First-principles data

VTaNb2N4 (P4/mmm) | SevenNet-0 (machine-learned potential) | unit cell volume (Z = 1): 84.14 Å³
dibismuth triselenide (R-3c) | SCAN+rVV10 | unit cell volume (hexagonal axes): 928.7 Å³ | number of atoms in the cell: 30
spherocobaltite (cobaltous carbonate) | MS2 | unit cell volume (hexagonal axes): 279.0 Å³ | number of atoms in the cell: 30 | volume per atom: 9.300 Å³
FeRh2Ga3 (P4/mmm) | PET-OMat-S (machine-learned potential) | unit cell volume (6 atoms): 79.88 Å³ | volume per atom: 13.31 Å³
ThHfSn (I4/mmm) | DFT (PBE) | unit cell volume: 327.6 Å³ | number of formula units Z: 4
CsLiCdGeP4 (I-4) | r2SCAN+rVV10 | unit cell volume (16 atoms): 412.5 Å³
KAgSeO4 (P31c) | r2SCAN meta-GGA | unit cell volume (14 atoms): 248.6 Å³
Hg3TeS2 (Cc) | r2SCAN meta-GGA | unit cell volume: 693.6 Å³ | number of atoms in the cell: 24 | volume per atom: 28.90 Å³
LiPtGe (P63/mmc) | r2SCAN meta-GGA | unit cell volume (6 atoms): 88.56 Å³
Th3Ti2N6 (I4/mmm) | r2SCAN meta-GGA | unit cell volume: 305.8 Å³ | number of formula units Z: 2
NiCrO4 (Cmcm) | DFT (PBE) | unit cell volume: 281.5 Å³ | number of formula units Z: 4
PdNi4 (C2/m) | DFT (PBE) | unit cell volume: 119.6 Å³ | number of atoms in the cell: 10 | volume per atom: 11.96 Å³
Rh2IrCu3 (Amm2) | HSE06 hybrid DFT | unit cell volume: 155.8 Å³ | number of atoms in the cell: 12
CCl3F3Ge (C2/m) | HSE06+D3 | unit cell volume (32 atoms): 733.4 Å³
LaCo2Al2B (P4/mmm) | r2SCAN meta-GGA | unit cell volume (Z = 1): 91.68 Å³
YNi4Ge (Cmmm) | OFR2 | unit cell volume (12 atoms): 162.7 Å³ | volume per atom: 13.56 Å³